Simulation summary

We ran r2SCAN on Li3DySb2 [No. 164] and found that its bulk over shear modulus is 1.27, its longitudinal sound speed is 4.17 km/s, its transverse sound speed is 2.58 km/s, its mean sound speed is 2.85 km/s, its Debye temperature is 306 K and its minimum lattice thermal conductivity is 0.68 W/(m K). When a neutral missing tin atom (v_Sn) in Ag2SnSb [No. 11] (32-atom cell, from the pure elements) is calculated with r²SCAN+SOC (remark: doubtful: it includes the strain energy of another functional's geometry), the formation energy is 0.43 eV. We ran PET-MAD-S 1.6 (machine-learned potential) on C4Nb5Mo3 [No. 8] and found that its transverse speed of sound in a polycrystal is 3.405 km/s and its elastic Debye temperature is 476.7 K. We ran r2SCAN on V9Se8 [No. 1] and found that its electron mass (at 20° from c) is 5.7 m_e and its electron mass (at 21° from the normal to the ac plane) is 7.3 m_e.